Computed values

PBEsol predicts that Mg₂Sn₃ in R3̄m, #166 has a unit cell volume (hexagonal axes, Z = 3) of 364.4 Å³.